Simulation summary

| Formula | Space group | Functional | Nv at 300 K [cm^-3] | Valence-band separation Ev1 − Ev2 within the VBM spin channel [eV] | Separation of the valence-band edges of the two spin channels [eV] |
|---|---|---|---|---|---|
| TlTi2Cl6 | C2/m, No. 12 | r2SCAN+U+rVV10 | 4.5e+20 | 0.42 | 2.11 |
| Mg30ZnMnO32 | P4/mmm, No. 123 | r2SCAN+U | 1.9e+20 | 0.06 | 1.81 |